orthorhombic ordered Cd0.25Zn0.75O (Pmm2) by DFT (PBEsol) => volume of the unit cell (8 atoms) 101.6 Å³
cubic AgLi2Sb (Fm-3m) by PET-MAD-S 1.6 (machine-learned potential) (remark: doubtful: the cell's symmetry or starting geometry may have kept it from a lower structure) => cell volume (16 atoms) 281.4 Å³
orthorhombic LiSn2Te3 (Immm) by r2SCAN+rVV10 => unit cell volume 345.5 Å³, number of formula units Z 2
orthorhombic TaSbO4 (Pbcn) by r2SCAN meta-GGA => conventional cell volume (Z = 4) 338.2 Å³, volume per atom 14.09 Å³
monoclinic YCl4 (C2/m) by r2SCAN+rVV10 => volume of the unit cell (20 atoms) 677.0 Å³, volume per atom 33.85 Å³
LiZn2InSe4 (Pmn21) by r2SCAN meta-GGA => volume of the unit cell 390.2 Å³, number of atoms in the cell 16
monoclinic ZrWSe4 (Pc) by r2SCAN meta-GGA => unit cell volume 269.8 Å³, number of atoms in the cell 12
trigonal ordered Ga0.75Al0.25N (P3m1) by DFT (PBEsol) => unit-cell volume (8 atoms) 89.11 Å³
orthorhombic CsPd2Sn (Pmmn) by r2SCAN meta-GGA => conventional cell volume 238.7 Å³, number of atoms in the cell 8
orthorhombic KRh2Sb2 (Pnma) by r2SCAN+rVV10 => cell volume (Z = 4) 469.2 Å³
hexagonal ScLiO2 (P63/mmc) by AM05 => volume of the unit cell 100.1 Å³, number of formula units Z 2
triclinic copper(II) orthovanadate (P-1) by HISS => unit-cell volume (13 atoms) 157.8 Å³